Calculated properties

| Compound | Symmetry | Theory | Result |
|---|---|---|---|
| SrGe2 | Pnma | r2SCAN | electrons per atom (filled shells, Ge 4s) 1.6; band centre from the valence band top (filled shells, Ge 4s) -7.57 eV; electrons per atom (filled shells, Ge 4p) 3.0; band centre from the valence band top (filled shells, Ge 4p) -2.36 eV |
| Ag2CoF6 | P4_2/mnm | r2SCAN+U | electrons per atom (filled shells, Ag 4d) 9.6; band centre from the Fermi level (filled shells, Ag 4d) -1.88 eV; electrons per atom (filled shells, Co 3d) 6.6; band centre from the Fermi level (filled shells, Co 3d) -5.78 eV; electrons per atom (filled shells, F 2p) 5.7; band centre from the Fermi level (filled shells, F 2p) -4.09 eV |
| Sc4SbSe2 | Cmcm | r2SCAN | electrons per atom (filled shells, Se 4p) 4.7; band centre from the Fermi level (filled shells, Se 4p) -5.26 eV |
| TaNb2Mo | I4/mmm | r2SCAN | electrons per atom (filled shells, Ta 5d) 3.9; band centre from the Fermi level (filled shells, Ta 5d) -1.82 eV; electrons per atom (filled shells, Nb 4d) 4.2; band centre from the Fermi level (filled shells, Nb 4d) -1.76 eV; electrons per atom (filled shells, Mo 4d) 5.3; band centre from the Fermi level (filled shells, Mo 4d) -1.92 eV |
| Sr2PdScO6 | P21/c | r2SCAN | electrons per atom (filled shells, Pd 4d) 7.6; band centre from the Fermi level (filled shells, Pd 4d) -4.44 eV; electrons per atom (filled shells, Sc 3d) 1.3; band centre from the Fermi level (filled shells, Sc 3d) -2.64 eV; electrons per atom (filled shells, O 2p) 5.0; band centre from the Fermi level (filled shells, O 2p) -2.03 eV |
| K3Bi2V3O12 | C2/c | r2SCAN | electrons per atom (filled shells, V 3d) 3.0; band centre from the valence band top (filled shells, V 3d) -3.27 eV; electrons per atom (filled shells, O 2p) 4.9; band centre from the valence band top (filled shells, O 2p) -2.32 eV |
| CaIrGa5 | P4/mmm | r2SCAN | electrons per atom (filled shells, Ir 5d) 8.1; band centre from the Fermi level (filled shells, Ir 5d) -3.24 eV; electrons per atom (filled shells, Ga 4s) 1.2; band centre from the Fermi level (filled shells, Ga 4s) -6.31 eV; electrons per atom (filled shells, Ga 4p) 2.1; band centre from the Fermi level (filled shells, Ga 4p) -3.44 eV |
| La6CrGe2S14 | P1 | r2SCAN | electrons per atom (filled shells, La 5d) 1.7; electrons per atom (filled shells, La 4f) 0.2; band centre from the valence band top (filled shells, La 4f) -2.82 eV; electrons per atom (filled shells, Cr 3d) 4.7; band centre from the valence band top (filled shells, Cr 3d) -2.07 eV; electrons per atom (filled shells, Ge 4s) 1.1 |
| C10H14NO5P | P2_1 | r2SCAN+rVV10 | electrons per atom (filled shells, C 2p) 2.8; band centre from the valence band top (filled shells, C 2p) -4.48 eV; electrons per atom (filled shells, H 1s) 0.6; band centre from the valence band top (filled shells, H 1s) -5.55 eV; electrons per atom (filled shells, P 3p) 1.3; band centre from the valence band top (filled shells, P 3p) -6.41 eV |
| Hf3SnB | Cmcm | r2SCAN | electrons per atom (filled shells, B 2p) 2.6; band centre from the Fermi level (filled shells, B 2p) -2.34 eV |
| Y2ZnAl | Fm-3m | r2SCAN | electrons per atom (filled shells, Y 4d) 2.3; band centre from the Fermi level (filled shells, Y 4d) -1.81 eV; electrons per atom (filled shells, Zn 3d) 9.9; band centre from the Fermi level (filled shells, Zn 3d) -7.23 eV; electrons per atom (filled shells, Al 3p) 2.6; band centre from the Fermi level (filled shells, Al 3p) -1.76 eV |
| C20H14ClNO4 | P-1 | r2SCAN+rVV10 | electrons per atom (filled shells, N 2p) 3.0; band centre from the valence band top (filled shells, N 2p) -6.01 eV; electrons per atom (filled shells, Cl 3p) 5.1; band centre from the valence band top (filled shells, Cl 3p) -3.55 eV |